Computed values

Within PBEsol, ordered Sc$_{0.75}$Al$_{0.25}$N (I4/mmm, tetragonal) (+0.5% biaxial strain in the (001) plane) is found to have an aggregate shear-wave velocity V$_{S}$ of 6.175 km/s and a Debye temperature derived from elastic moduli of 923.0 K.
Within PBEsol, ordered TaAs$_{0.5}$P$_{0.5}$ (Pc, monoclinic) is found to have an aggregate shear-wave velocity V$_{S}$ of 3.127 km/s and a Debye temperature derived from elastic moduli of 408.5 K.
PbSnTe$_{2}$ (P4/mmm, tetragonal) was studied in PET-OMAD-S (machine-learned potential), where its aggregate shear-wave velocity V$_{S}$ equals 1.678 km/s and its Debye temperature derived from elastic moduli equals 175.0 K. In the lab, Pb0.50Sn0.50Te (alloy, NaCl structure, Fm-3m) shows a Debye temperature of 181.7 K (from elastic constants, from room-temperature elastic constants).
chalcopyrite GaAlAs2 (I-42d) was studied in PBEsol, where its aggregate shear-wave velocity V$_{S}$ equals 3.029 km/s and its Debye temperature derived from elastic moduli equals 353.2 K.
Within PBEsol, NiTe (P6$_{3}$/mmc, hexagonal) (on the lattice of PdTe) is found to have an aggregate shear-wave velocity V$_{S}$ of 1.347 km/s and a Debye temperature derived from elastic moduli of 163.7 K.
AlBP$_{2}$ (R3m, rhombohedral) (+0.8% uniaxial strain along [0001]) was studied in PBEsol, where its aggregate shear-wave velocity V$_{S}$ equals 5.269 km/s and its Debye temperature derived from elastic moduli equals 690.6 K.
ordered Ge$_{0.5}$Si$_{0.5}$C (R3m, rhombohedral) (-2.4% biaxial strain in the (11-20) plane) was studied in PBEsol, where its aggregate shear-wave velocity V$_{S}$ equals 5.766 km/s and its Debye temperature derived from elastic moduli equals 851.0 K.
Within PET-OMAD-S (machine-learned potential), B$_{6}$TaZr$_{2}$ (R$\bar{3}$m, rhombohedral) is found to have an aggregate shear-wave velocity V$_{S}$ of 4.987 km/s and a Debye temperature derived from elastic moduli of 766.3 K.